## Sr$_{3}$ZnAs$_{3}$ (space group Cmce)
r2SCAN+rVV10 results
unit cell volume (56 atoms): 1570 Å³

## Ca$_{2}$PdZnP$_{2}$ (space group P$\bar{6}$m2)
vdW-DF-cx results
volume of the conventional unit cell: 117.7 Å³
number of formula units Z: 1
volume per atom: 19.61 Å³

## BaSrPt$_{2}$O$_{6}$ (space group P2$_{1}$/m)
r²SCAN results
volume of the conventional unit cell: 294.4 Å³
number of formula units Z: 2
volume per atom: 14.72 Å³

## NiCuAl$_{3}$ (space group P3m1)
PBEsol results
conventional cell volume (5 atoms): 69.70 Å³
volume per atom: 13.94 Å³

## Sn$_{2}$GeSi (space group P$\bar{4}$m2)
PBE+D3 results
unit cell volume: 114.0 Å³
number of formula units Z: 1
volume per atom: 28.50 Å³

## β-gallium monotelluride
revPBE+D3(BJ) results
conventional cell volume (Z = 4): 237.3 Å³

## FeCoPtNi (space group P2/m)
EAM (force field) results
unit cell volume (4 atoms): 46.33 Å³

## Fe$_{11}$Si$_{5}$ (space group Pm$\bar{3}$m)
r²SCAN results
volume of the unit cell (16 atoms): 169.6 Å³